Simulation summary

formula	method	unit-cell volume (8 atoms) [Å³]
B1 TiC	DFT-PBEsol	79.13